Computed values

Compound	Symmetry	Method	Remark	MAE per atom (> 0 for easy axis) [meV atom⁻¹]
HfVS2Se2	P-3m1	LDA	doubtful	-0.013